First-principles data

crystal  space group  functional  result  experiment
Hg2BiNa3O6  C2/m  r2SCAN shifted to the HSE06 gap  refractive index at 589 nm at 11° to the c axis 2.20; refractive index for 589 nm light polarised at an angle of 11° to the a-axis 2.30; real part of the refractive index for E ∥ b at 589 nm 2.34  -
TaUPbS6  P-31c  r2SCAN+rVV10 shifted to the HSE06 gap  RI at 589 nm (polarization ⊥ c) 4.10; RI at 589 nm (along c) 4.28  -
(HCl)2(Cl2)  Cm  r2SCAN+rVV10 shifted to the HSE06 gap  real part of the refractive index for E ∥ b at 589 nm 1.54; refractive index for 589 nm light polarised at an angle of 24° to the a-axis 1.57; refractive index at 589 nm at 37° to the c axis 1.92  -
TcO2  P21/c  r2SCAN shifted to the HSE06 gap  refractive index at 589 nm at 23° to the c axis 3.76; real part of the refractive index for E ∥ b at 589 nm 3.92; refractive index for 589 nm light polarised at an angle of 51° to the a-axis 4.09  -
C2H5N3OS  P21/c  r2SCAN+rVV10 shifted to the HSE06 gap  refractive index at 589 nm at 12° to the c axis 1.72; real part of the refractive index for E ∥ b at 589 nm 1.79; refractive index for 589 nm light polarised at an angle of 20° to the a-axis 1.87  -
RbZrVF7  Cmcm  r2SCAN+U shifted to the HSE06 gap  refractive index n along [100] at λ = 589 nm 1.56; real part of the refractive index for E ∥ b at 589 nm 1.54; RI at 589 nm (along c) 1.59  -
CuNa4O3  Cc  r2SCAN shifted to the HSE06 gap  RI at 589 nm (along c) 1.67; real part of the refractive index for E ∥ b at 589 nm 1.75; RI (589 nm, ⊥ bc plane) 1.89  -
KBaPdH3  P63/mmc  r2SCAN shifted to the HSE06 gap  RI at 589 nm (polarization ⊥ c) 2.37; RI at 589 nm (along c) 2.64  -
SnRb2Cl4F2  C2/m  r2SCAN+rVV10 shifted to the HSE06 gap  refractive index at 589 nm at 50° to the c axis 1.62; refractive index for 589 nm light polarised at an angle of 38° to the a-axis 1.71; real part of the refractive index for E ∥ b at 589 nm 1.72  -
MgMn5CrP6O24  P1  r2SCAN+U shifted to the HSE06 gap  n(589 nm) at 41° from the b axis 1.80; refractive index at 589 nm at 5° to the c axis 1.87; refractive index for 589 nm light polarised at an angle of 36° to the a-axis 1.95  -
Cd3TlCl7  C2/m  r2SCAN+rVV10 shifted to the HSE06 gap  refractive index for 589 nm light polarised at an angle of 25° to the a-axis 1.97; refractive index at 589 nm at 12° to the c axis 2.02; real part of the refractive index for E ∥ b at 589 nm 2.03  -
Ca5Sn2As6  Pbam  r2SCAN+rVV10 shifted to the HSE06 gap  refractive index n along [100] at λ = 589 nm 3.87; real part of the refractive index for E ∥ b at 589 nm 3.95; RI at 589 nm (along c) 3.93  -
ordered TlIn0.5Ga0.5Te2  I-42m  r2SCAN+rVV10 shifted to the HSE06 gap  RI at 589 nm (polarization ⊥ c) 4.06; RI at 589 nm (along c) 4.45  -
SnY2Se4  Cmcm  r2SCAN+rVV10 shifted to the HSE06 gap  refractive index n along [100] at λ = 589 nm 3.35; real part of the refractive index for E ∥ b at 589 nm 3.38; RI at 589 nm (along c) 3.19  -
InMnTlF6  P-31c  r2SCAN+U shifted to the HSE06 gap  RI at 589 nm (polarization ⊥ c) 1.56; RI at 589 nm (along c) 1.55  -
Cs2Sr2PuO6  C2/m  r2SCAN shifted to the HSE06 gap  refractive index at 589 nm at 10° to the c axis 1.83; refractive index for 589 nm light polarised at an angle of 28° to the a-axis 1.89; n(589 nm) at 27° from the b axis 1.91  -
HgCdS2  R-3m  r2SCAN+rVV10 shifted to the HSE06 gap  RI at 589 nm (polarization ⊥ c) 2.37; RI at 589 nm (along c) 3.16  -
Na3CrO4  P21  r2SCAN+U shifted to the HSE06 gap  real part of the refractive index for E ∥ b at 589 nm 1.75; refractive index at 589 nm at 21° to the c axis 1.76; refractive index for 589 nm light polarised at an angle of 21° to the a-axis 1.78  -
BaYb2CoO5  Pnma  r2SCAN+U shifted to the HSE06 gap  refractive index n along [100] at λ = 589 nm 2.16; real part of the refractive index for E ∥ b at 589 nm 2.14; RI at 589 nm (along c) 2.03  -
PuSm3Cs3S8  R-3m  r2SCAN+rVV10 shifted to the HSE06 gap  RI at 589 nm (polarization ⊥ c) 2.46; RI at 589 nm (along c) 2.12  -
Ni2In-type CaF2  P63/mmc  r2SCAN shifted to the HSE06 gap  RI at 589 nm (polarization ⊥ c) 1.55; RI at 589 nm (along c) 1.50  CaF2 (fluorite): refractive index = 1.433 (red light); CaF2 (fluorite, Fm-3m): refractive index = 1.43 (at 1000 nm)
Rb4PoO4  P-1  r2SCAN shifted to the HSE06 gap  refractive index at 589 nm at 43° to the c axis 1.84; refractive index for 589 nm light polarised at an angle of 34° to the a-axis 1.91; n(589 nm) at 25° from the b axis 1.96  -
ScBa2F8  C2/m  r2SCAN shifted to the HSE06 gap  refractive index for 589 nm light polarised at an angle of 50° to the a-axis 1.84; real part of the refractive index for E ∥ b at 589 nm 1.87; refractive index at 589 nm at 30° to the c axis 1.94  -
Na3Ca2ReO6  C2/m  r2SCAN shifted to the HSE06 gap  refractive index at 589 nm at 9° to the c axis 1.18; n(589 nm) at 29° from the b axis 1.58; refractive index for 589 nm light polarised at an angle of 32° to the a-axis 1.96  -
C13H14BrNO  P-1  r2SCAN+rVV10 shifted to the HSE06 gap  refractive index at 589 nm nearly normal to the ac plane 1.59; refractive index for 589 nm light polarised at an angle of 31° to the a-axis 1.83; refractive index at 589 nm at 21° to the c axis 2.15  -
FeMgRbF6  Imma  r2SCAN+U shifted to the HSE06 gap  refractive index n along [100] at λ = 589 nm 1.45; real part of the refractive index for E ∥ b at 589 nm 1.44; RI at 589 nm (along c) 1.45  -
ZrMn2O6  C2/m  r2SCAN+U shifted to the HSE06 gap  refractive index at 589 nm at 28° to the c axis 2.50; refractive index for 589 nm light polarised at an angle of 57° to the a-axis 2.66; real part of the refractive index for E ∥ b at 589 nm 2.87  -
ordered KCuSe0.5S0.5  Amm2  r2SCAN+rVV10 shifted to the HSE06 gap  refractive index n along [100] at λ = 589 nm 2.74; real part of the refractive index for E ∥ b at 589 nm 1.87; RI at 589 nm (along c) 2.19  -
Bi3Se4Br  C2/m  r2SCAN shifted to the HSE06 gap + spin-orbit coupling  refractive index for 589 nm light polarised at an angle of 53° to the a-axis 4.17; refractive index at 589 nm at 28° to the c axis 4.91; real part of the refractive index for E ∥ b at 589 nm 5.05  -
RaCdOSe  P63mc  r2SCAN+rVV10 shifted to the HSE06 gap  RI at 589 nm (polarization ⊥ c) 2.46; RI at 589 nm (along c) 2.22  -
V2Cu2O7  Fdd2  r2SCAN shifted to the HSE06 gap  refractive index n along [100] at λ = 589 nm 2.18; real part of the refractive index for E ∥ b at 589 nm 2.23; RI at 589 nm (along c) 2.32  V2Cu2O7 (β, C2/c): refractive index = 2.055 (at 589 nm)
RbHoO2  R-3m  r2SCAN shifted to the HSE06 gap  RI at 589 nm (polarization ⊥ c) 1.87; RI at 589 nm (along c) 1.81  -